Computed values

At the SevenNet-l3i5 (machine-learned potential) level, ThOSe in P4/nmm shows a unit cell volume of 116.1 Å³ and a number of formula units Z of 2.
At the DFT (r2SCAN) level, PtGe in P63/mmc shows a volume of the conventional unit cell of 68.52 Å³ and a number of formula units Z of 2.
According to r2SCAN+rVV10, CO2 in Cmce has a cell volume (Z = 4) of 157.0 Å³.
At the PET-MAD-S 1.6 (machine-learned potential) level, Li7Sn2 in Cmmm shows a conventional cell volume (36 atoms) of 635.9 Å³.
At the hybrid DFT (HSE06) level, K2Rb2SSe in P4mm shows a cell volume of 220.9 Å³ and a number of formula units Z of 1.
At the DFT-PBE level, vacancy-ordered double perovskite K2PtBr6 in Fm-3m shows a unit cell volume of 1182 Å³, a number of formula units Z of 4 and a volume per atom of 32.82 Å³.
According to PET-OMat-S (machine-learned potential), Ba2Al7Sn in P-4m2 has a cell volume of 248.3 Å³ and a number of formula units Z of 1.
According to DFT (r2SCAN), Hf4CoMg in P4/mmm has a volume of the conventional unit cell (Z = 1) of 120.5 Å³.
According to DFT (r2SCAN), Ag2SnTe2Se in Cmc21 has a cell volume V (Z = 4) of 759.4 Å³.
According to PET-OMat-S (machine-learned potential), HfZr7C6N2 in C2/m has a volume of the conventional unit cell of 408.6 Å³ and a number of atoms in the cell of 32.
At the vdW-DF3-opt2 level, Cs2RbIrCl6 in Fm-3m shows a cell volume V (Z = 4) of 1232 Å³.
According to optB88-vdW, La2Pt2GaAs in Imm2 has a unit-cell volume of 281.9 Å³, a number of atoms in the cell of 12 and a volume per atom of 23.50 Å³.
According to PET-OMAD-S (machine-learned potential), K4Sn3Si9P12 in Pm has a volume of the unit cell of 649.5 Å³ and a number of formula units Z of 1.
At the DFT-PBEsol level, Sr4AsSbBr2 in P2/m shows a unit cell volume (8 atoms) of 269.5 Å³.
According to DFT-PBE, LuDy2Fe4Ge4 in Immm has a unit-cell volume of 375.3 Å³ and a number of atoms in the cell of 22.
At the DFT (r2SCAN) level, Hf6OsBi2 in P-62m shows a unit cell volume of 197.4 Å³ and a number of atoms in the cell of 9.
At the rSCAN level, CsRbGeF6 in F-43m shows a unit cell volume (Z = 4) of 673.0 Å³.
According to DFT (r2SCAN), LaAsTe in Pnma has a unit-cell volume of 347.0 Å³ and a number of atoms in the cell of 12.
According to DFT-PBE, Cd8SSe4Te3 in P3m1 has a cell volume V of 506.7 Å³ and a number of atoms in the cell of 16.
According to PET-OMat-S (machine-learned potential), LaTeCl in P4/nmm has a cell volume (6 atoms) of 172.8 Å³.
According to hybrid DFT (HSE06), LuAsTe in P4/nmm has a cell volume (6 atoms) of 143.6 Å³.
At the DFT (r2SCAN) level, In3Ga3PAs5 in R3 shows a volume of the conventional unit cell (hexagonal axes) of 904.8 Å³, a number of atoms in the cell of 36 and a volume per atom of 25.13 Å³.
At the RPBE+D3 level, InAuSb2 in R3m shows a unit-cell volume (hexagonal axes) of 384.5 Å³ and a number of atoms in the cell of 12.
According to DFT (r2SCAN), LiTmNiSn in F-43m has a volume of the conventional unit cell (Z = 4) of 274.3 Å³ and a volume per atom of 17.15 Å³.